Calculated properties

LiV₂SiO₆ (space group C2)
functional: r²SCAN+U
magnetic moment per formula unit: 0.00 μB

MgHfFe₄ (space group F4̄3m)
functional: DFT-HSE06
magnetic moment per formula unit: 9.36 μB